First-principles data

Q: What does r2SCAN+rVV10 give for R-3c Zr3O(0001)/Pca2_1 Bi2MoO6(120)?
A: The shortest distance across is 1.95 Å and the interface dipole is -0.30 eV.

Q: What does r2SCAN+rVV10 give for P4_2/mnm CrO2(110)/P-6m2 ZrTe(10-10)?
A: The shortest distance across is 2.79 Å and the contact potential is 1.46 eV.

Q: What does r2SCAN+rVV10 give for I4/mmm In(101)/Cmcm Pd3Te2(010)?
A: The shortest distance across is 2.65 Å and the contact potential is -0.717 eV.

Q: What does r2SCAN+rVV10 give for Fd-3m Bi2Ir2O7(100)/P4_12_12 SiO2(001)?
A: The shortest distance across is 1.60 Å and the interface dipole is -3.10 eV.

Q: What does r2SCAN+rVV10 give for P4_12_12 SiO2(001)/C2/c SrGeO3(10-1)?
A: The shortest distance across is 1.62 Å.

Q: What does r2SCAN+rVV10 give for P4/nmm Bi2OS2(001)/P-43m Cu3NbSe4(100)?
A: The shortest distance across is 2.20 Å.

Q: What does r2SCAN+rVV10 give for C2/m Ni3Sn4(001)/F-43m AlAs(100)?
A: The shortest distance across is 2.34 Å and the interface dipole is -0.42 eV.

Task: estimate the r2SCAN+rVV10 result for Fm-3m YH2(111)/P6_3mc GaN(0001)A.
Answer: shortest distance across 1.70 Å and interface dipole -2.57 eV

Q: What does r2SCAN+rVV10 give for Pnma NiSi(001)/4H SiC(11-20)?
A: The shortest distance across is 1.82 Å and the interface dipole is -0.423 eV.

Task: estimate the r2SCAN+rVV10 result for Pm-3m NbO(110) on Ia-3 Lu2O3(110).
Answer: shortest distance across 2.03 Å and interface dipole 0.68 eV

Q: What does r2SCAN+rVV10 give for Fd-3m C(100)/I4/mmm SnF4(001)?
A: The shortest distance across is 2.56 Å.

Task: estimate the r2SCAN+rVV10 result for P63/mmc NiSb(10-10) on F-43m AlSb(110).
Answer: shortest distance across 2.53 Å and interface dipole 0.252 eV